[DFT-r2SCAN] Hf4As8O27 in P1: volume of the unit cell (Z = 1) = 700.8 Å³
[r²SCAN+SOC] Ag2Pt5Cu in I4/mmm, No. 139: volume of the unit cell = 244.2 Å³, number of atoms in the cell = 16
[PET-OMat-S (machine-learned potential)] Co3AgCu4In4 in P3m1, No. 156: volume of the unit cell = 183.0 Å³, number of atoms in the cell = 12
[MACE-MPA-0 (machine-learned potential)] CuPtAl2 in Pmmm (remark: doubtful: it relaxed to a cell whose proportions differ from the given one's by over 8%): volume of the unit cell = 55.64 Å³, number of atoms in the cell = 4, volume per atom = 13.91 Å³
[PET-OMAD-S (machine-learned potential)] MgZn4Te2Se3 in Cm: volume of the unit cell = 506.6 Å³, number of formula units Z = 2
[DFT-PBE] Ag2ZnSnO4 in C2/m, No. 12: volume of the unit cell (Z = 2) = 225.3 Å³
[SCAN+rVV10] Ba2ScAgO4 in P4/mmm, No. 123: volume of the unit cell (8 atoms) = 141.1 Å³
[DFT-PBEsol] CaCu5-type SrCu5 in P6/mmm, No. 191: volume of the unit cell (6 atoms) = 91.90 Å³
[optPBE-vdW] Mg2SiSe4 in Fd-3m, No. 227: volume of the unit cell (56 atoms) = 1282 Å³, volume per atom = 22.90 Å³
[GFN1-xTB (tight binding)] Ga4PAs2Sb in I-4, No. 82: volume of the unit cell = 395.9 Å³, number of atoms in the cell = 16
[DFT-PBEsol] Rh2Pt3Ga in P6_3/mcm, No. 193: volume of the unit cell (Z = 2) = 172.8 Å³
[DFT-r2SCAN] La2ReO5 in C2/m, No. 12: volume of the unit cell (Z = 4) = 484.2 Å³